Calculated properties

compound & space group & method & plasma frequency [eV] & rms Fermi velocity [×10⁵ m/s] & resistivity times mean free path [×10⁻¹⁶ Ω m²] & lowest plasma frequency [eV] & highest plasma frequency [eV] & resistivity times mean free path along best axis [×10⁻¹⁶ Ω m²] \\
\hline
Y4ScIn & P21/m & r²SCAN & 1.63 & 1.92 & 38.4 & 1.48 & 1.80 & 34.1 \\